DFT results

When CaZnSiO4·H2O (Cc) is calculated with r2SCAN, the field gradient Vzz (Ca) is -1.66 ×10²¹ V/m², the field gradient's asymmetry (Ca) is 0.83, the quadrupole coupling size (Ca) is 1.64 MHz, the highest NQR line (Ca) is 0.326 MHz, the field gradient Vzz (Zn) is -3.59 ×10²¹ V/m² and the field gradient's asymmetry (Zn) is 0.43.
We ran r2SCAN on Ca2MgRh2 (P4/mbm) and found that its field gradient Vzz (Ca) is -3.40 ×10²¹ V/m², its field gradient's asymmetry (Ca) is 0.46, its quadrupole coupling size (Ca) is 3.36 MHz, its highest NQR line (Ca) is 0.704 MHz, its field gradient Vzz (Mg) is 2.98 ×10²¹ V/m² and its field gradient's asymmetry (Mg) is 0.00.